Ge3 Ti5 [P6_3/mcm] was studied in DFT-r2SCAN, where its r2SCAN product λ⟨ω²⟩ of EPC constant and mean square phonon frequency equals 162 meV² and its logarithmic moment ω_log of the Eliashberg spectral function at the r2SCAN level equals 21.6 meV.